{"formula": "TlAsTe2", "sg": "R3m", "case": "(11-20) surface, 4.2 Å film", "xc": "PET-OMat-S (machine-learned potential)", "surface energy σ [J m-2]": 0.11}
{"formula": "InZrF5", "sg": "P21/c", "xc": "r²SCAN shifted to the HSE06 gap", "refractive index at 589 nm nearly normal to the bc plane": 1.81, "refractive index along the b axis at 589 nm": 1.88, "index of refraction at 589 nm for light polarized 5° from the c-axis": 1.89}
{"formula": "Pb₆YEu", "sg": "P4/mmm", "xc": "r²SCAN", "5d orbital population per Eu atom (occupied states)": 1.7, "occupied Eu 5d band center relative to the Fermi level [eV]": -3.47, "4f orbital population per Eu atom (occupied states)": 6.9, "occupied Eu 4f band center relative to the Fermi level [eV]": -0.64, "4d orbital population per Y atom (occupied states)": 2.0, "occupied Y 4d band center relative to the Fermi level [eV]": -2.39}
{"formula": "PbSn₅O₈", "sg": "P-1", "xc": "r²SCAN", "effective mass of electrons [m_e]": 1.08}
{"formula": "BiNaTe₂", "sg": "R-3m", "xc": "r²SCAN+rVV10", "splitting of the top two valence bands [eV]": 0.18}
{"formula": "NiCo₃", "sg": "Pm-3m", "case": "isolated Cu solute atom", "xc": "r²SCAN", "solution energy of Cu [eV]": 0.37, "enthalpy of solution of Cu at saturation [eV]": 0.37, "volume change per Cu solute atom [Å³]": 0.9, "change in heat of solution ΔH_sol on going from the elemental reference to saturation [eV]": 0.00}
{"formula": "Y₆Se₃S₂", "sg": "C2/m", "xc": "r²SCAN", "EFG Vzz (S) [×10²¹ V/m²]": -0.29, "sulfur electric field gradient (EFG) asymmetry parameter": 0.04, "modulus of the sulfur nuclear quadrupole coupling e²Qq/h [MHz]": 0.493, "maximum sulfur nuclear quadrupole resonance (NQR) frequency [MHz]": 0.247}
{"formula": "D019 InNi₃", "case": "+4.5% biaxial strain in the (11-20) plane", "xc": "r²SCAN", "cell volume per atom [A^3/atom]": 13.4}